Computed values

## GaN channel with an amorphous Be0.7Ga0.3O1.15 dielectric
r²SCAN results
remark: a learned potential made the glass
density of the dielectric: 3.323 g/cm3
high-frequency dielectric constant of the insulator: 2.803